PET-OMat-S (machine-learned potential) gives magnesium telluride (F-43m) a conventional cell volume (Z = 4) of 276.3 Å³.